PET-OMat-S (machine-learned potential) gives AgHg2GaSe4 in #121 a cell volume V of 451.9 Å³, a number of formula units Z of 2 and a volume per atom of 28.25 Å³.
SevenNet-l3i5 (machine-learned potential) gives rock-salt potassium chloride a volume of the unit cell (8 atoms) of 260.8 Å³ and a volume per atom of 32.60 Å³.
DFT (r2SCAN) gives beta-lithium metatitanate a cell volume of 421.9 Å³ and a number of formula units Z of 8.
DFT (PBE) gives TiCu in #129 a unit cell volume (Z = 2) of 57.95 Å³.
r2SCAN+D3(BJ) predicts that Sc4LiMg in #2 has a unit-cell volume of 273.8 Å³ and a number of atoms in the cell of 12.
DFT (r2SCAN) gives Ca4SiGeO8 in #22 a unit-cell volume of 757.6 Å³ and a number of formula units Z of 4.
PW91 predicts that Cd2AsI in P3m1 has a cell volume V of 121.7 Å³, a number of formula units Z of 1 and a volume per atom of 30.42 Å³.
hybrid DFT (HSE06) gives MgZnSn2P3Sb in P1 a cell volume V (8 atoms) of 207.0 Å³.